Computed values

* Cd₂HgBeTe₄ (Cm): PET-OMat-S (machine-learned potential) min. optical phonon freq. at Γ (imag. as negative) 23.25 cm⁻¹